First-principles data

CdZn2S3 in Imm2
functional: LDA
volume of the unit cell: 245.1 Å³
number of formula units Z: 2

orthorhombic BaPbTi2O6 in Amm2, orthorhombic
functional: r2SCAN+rVV10
volume of the unit cell (Z = 2): 252.3 Å³

TlBiP2S6 in P21
functional: HSE06+D3
volume of the unit cell (Z = 2): 471.0 Å³
volume per atom: 23.55 Å³

EuIn31As31S in R3m
functional: r2SCAN+rVV10
volume of the unit cell (hexagonal axes): 5436 Å³
number of atoms in the cell: 192

LaYMn2O6 in P-3m1
functional: SevenNet-l3i5 (machine-learned potential)
volume of the unit cell (Z = 1): 137.9 Å³
volume per atom: 13.79 Å³

monoclinic Sr3CaSe8 in P2, monoclinic
functional: PBEsol
volume of the unit cell: 326.3 Å³
number of formula units Z: 1
volume per atom: 27.19 Å³

rhombohedral CdZn3S2Te2 in R3m, rhombohedral
functional: r2SCAN
volume of the unit cell (hexagonal axes): 607.7 Å³
number of atoms in the cell: 24
volume per atom: 25.32 Å³

tetragonal Ta2Mn4GeSi in P4/mmm, tetragonal
functional: HSE06
remark: doubtful: it relaxed to a cell whose proportions differ from the given one's by over 8%
volume of the unit cell: 126.5 Å³
number of atoms in the cell: 8